DFT results

| crystal | symmetry | system | method | energy of formation [eV/atom] |
|---|---|---|---|---|
| rhombohedral Ba2CoRhGa6 | R-3m, #166 | - | r2SCAN meta-GGA | -0.50 |
| Cs2PbZn2S4 | C2/m | - | DFT (PBEsol) | -0.91 |
| Rb3Bi2ZrTe6 | C2/m | - | r²SCAN+rVV10 | -0.85 |
| LuYAsSb | R3m | - | r2SCAN meta-GGA | -1.52 |
| rhombohedral SnIn2Se4 | R3m, #160 | ordered R3m structure with 30% unlike-atom pairs | r²SCAN+rVV10 | -0.59 |
| Ru2IrAg | Pmmm | - | rev-vdW-DF2 | 0.36 |
| K5La4Si4O16F | I-4 | - | r2SCAN meta-GGA | -3.19 |
| triclinic Ag2Zn3Ga | P-1, #2 | - | r2SCAN meta-GGA | 0.00 |
| cubic NaGa4PbSb3 | P-43m, #215 | - | r²SCAN+rVV10 | -0.12 |
| triclinic ZrAl2B28 | P1, #1 | - | r2SCAN meta-GGA | -0.13 |
| tetragonal NaB7C2 | P4/mmm, #123 | - | r²SCAN+rVV10 | -0.04 |
| tetragonal MgHgSn2P4 | I-4, #82 | - | r²SCAN+rVV10 | -0.20 |
| corundum-type Co4Nb2O9 | - | - | HSEsol | -2.12 |
| Ag2MnSiSe4 | Pmn21 | - | r2SCAN meta-GGA | -0.49 |
| triclinic Cm3Os2O10 | P-1, #2 | - | r2SCAN meta-GGA | -2.38 |
| tetragonal SrFeIrP2 | I-4m2, #119 | - | HSE06 hybrid DFT | -0.66 |